Computed values

Calculations on AcNi4B (P6/mmm) with r²SCAN yield a net magnetic moment per formula unit of 0.00 μB.
Calculations on Mn3Co2Ge5 (Cmmm) with r²SCAN (remark: the magnetic order is undecided) yield a net magnetic moment of 0.00 μB per formula unit.
With r²SCAN, we obtain for ZnCN2 (P42/mmc) a magnetic moment of 0.00 μB per formula unit.
With r²SCAN, we obtain for C14 Laves phase TiFe2 (P63/mmc) a total spin moment of 3.4 μB/formula unit.
With r²SCAN, we obtain for Ho2Pd3Al9 (Cmcm) (remark: 4f moments left out) a total magnetic moment of 0.00 μB/formula unit.
With r2SCAN+U, we obtain for CsCoCrF6 (Imma) a net moment of 0.00 μB/formula unit.
Calculations on NiPt (R-3m) with PBEsol yield a net magnetic moment of 1.03 μB/formula unit.
Calculations on La6IrRhO14 (C2/m) with BLYP (remark: another spin order may be lower) yield a net magnetic moment of 3.36 μB per formula unit.
With r2SCAN+U, we obtain for RbCo(SO4)2 (P-1) a total magnetic moment of 0.00 μB/formula unit.
Calculations on Mn3Sn (P63/mmc) with PBE (remark: other calculations of this phase find no net moment) yield a total spin moment per formula unit of 5.03 μB.
With r²SCAN, we obtain for Sr2Cu3Co2N3 (Cmcm) a total magnetic moment of 0.00 μB per formula unit.
With r2SCAN+rVV10, we obtain for RbTaS3 (P63mc) a magnetic moment of 0.00 μB per formula unit.
Calculations on C8H18N2NiO6 (P21) with r2SCAN+rVV10 yield a net magnetic moment of 2.00 μB/formula unit.
Calculations on KAs(N3) (P-42m) with r2SCAN+rVV10 yield a net moment per formula unit of 0.00 μB.
Calculations on BaTa6O16 (Amm2) with r²SCAN yield a net magnetic moment per formula unit of 0.00 μB.
Calculations on Sm5Ga2Te2 (Cmce) with r²SCAN (remark: 4f moments left out) yield a total spin moment of 2.96 μB/formula unit.
With r²SCAN, we obtain for CrMnSb2O8 (Cmmm) (remark: other calculations of this phase find no net moment) a total spin moment of 7.00 μB/formula unit.
With r²SCAN, we obtain for Mg3ScAlN4 (P21/c) a net moment per formula unit of 0.00 μB.
With r2SCAN+rVV10, we obtain for Cu13Ti5Se16 (I-42m) (remark: the magnetic order is undecided) a magnetic moment per formula unit of 1.00 μB.
Calculations on Y12Ru6Sn (Im-3) with r²SCAN yield a total magnetic moment of 1.92 μB/formula unit.
Calculations on BaSr2Pd3 (Cmcm) with r2SCAN+rVV10 yield a magnetic moment of 0.00 μB per formula unit.
Calculations on PbMn2O4 (Ama2) with r²SCAN yield a total spin moment of 0.00 μB per formula unit.
Calculations on BaW6Br3Cl11 (R3) with r²SCAN yield a magnetic moment of 0.00 μB per formula unit.
Calculations on ThNi4Hg (F-43m) with r²SCAN yield a magnetic moment of 0.00 μB/formula unit.